DFT results

formula; space group; method; result
LaSc5O9; Cm, No. 8; DFT-PBEsol; "volume of the conventional unit cell 354.4 Å³; number of formula units Z 2; volume per atom 11.81 Å³"
Ti2TaMoC4; P2/m, No. 10; DFT-PBEsol; volume of the conventional unit cell (8 atoms) 81.60 Å³
SrCuSi; P-6m2, No. 187; DFT-r2SCAN; volume of the conventional unit cell (Z = 1) 67.74 Å³
La3AlC; Pm-3m, No. 221; DFT-PBEsol; "volume of the conventional unit cell 135.2 Å³; number of formula units Z 1"
Ni2Mn3Cr(PO4)6; P1, No. 1; r2SCAN+U; "volume of the conventional unit cell 415.1 Å³; number of formula units Z 1"
KLi2Cu3P2; R-3m; DFT-PBEsol; "volume of the conventional unit cell (hexagonal axes) 407.9 Å³; number of atoms in the cell 24"
B4 magnesium sulphide; -; PET-OMat-S (machine-learned potential); volume of the conventional unit cell (Z = 2) 92.31 Å³
KLu2NbO6; R3, No. 146; MACE-MPA-0 (machine-learned potential); "volume of the conventional unit cell (hexagonal axes) 430.8 Å³; number of atoms in the cell 30"